Computed values

With r2SCANh+SOC, we obtain for Ag₂HgSiTe₄ [Pmn2₁, No. 31] a cell volume V (16 atoms) of 501.1 Å³.